YZr2Sn (#63); r2SCAN; magnetic moment per formula unit 0.00 μB
Mn2NbS6 (C2/m); r2SCAN (remark: the magnetic order is undecided); magnetic moment per formula unit 0.00 μB
PdCrO2 (R-3m); r2SCAN+U; magnetic moment per formula unit 0.00 μB
NiZnAs (#62); r2SCAN; magnetic moment per formula unit 0.00 μB
Sm3RhO7 (#63); r2SCAN (remark: 4f moments left out; the magnetic order is undecided); magnetic moment per formula unit 2.00 μB
Cs3PdF6 (#128); r2SCAN; magnetic moment per formula unit 0.00 μB
Dy2PdPt3In2 (#115); PBE (remark: 4f moments left out); magnetic moment per formula unit 0.00 μB
AlSi23C23N (#156); r2SCAN; magnetic moment per formula unit 0.00 μB
LiYCu2Ga2 (Cmmm); r2SCAN; magnetic moment per formula unit 0.00 μB
CsMoTc2As3 (#11); r2SCAN+rVV10; magnetic moment per formula unit 0.00 μB
LaEuBr4 (#15); r2SCAN+rVV10; magnetic moment per formula unit 7.00 μB
Y6NiTl2 (#71); r2SCAN; magnetic moment per formula unit 0.00 μB
CaMgPtO4 (#62); r2SCAN; magnetic moment per formula unit 0.00 μB
scandium carbodiimide (Sc2(CN2)3) (#12); PBE; magnetic moment per formula unit 0.00 μB
AsHF6 (P1); r2SCAN+D4; magnetic moment per formula unit 0.00 μB
V3S3SeTe2 (Cm); rVV10 (remark: another spin order may be lower); magnetic moment per formula unit 2.52 μB
VFe (#11); r2SCAN (remark: not the ground state; doubtful); magnetic moment per formula unit 1.25 μB
orthorhombic BaZn2As2; r2SCAN+D3; magnetic moment per formula unit 0.00 μB
Nb4CoP (#124); r2SCAN+rVV10; magnetic moment per formula unit 0.00 μB
In3Al2BiSb4 (R3m); HSE06+D3; magnetic moment per formula unit 0.00 μB
Ca2VFeO5 (#9); r2SCAN; magnetic moment per formula unit 0.00 μB
Li5Fe2O7 (C2/c); r2SCAN+U; magnetic moment per formula unit 0.00 μB
La2Ag (#123); r2SCAN; magnetic moment per formula unit 0.00 μB
C16H8Cl3Cu2N4S4Se4 (P-1); r2SCAN+rVV10; magnetic moment per formula unit 0.00 μB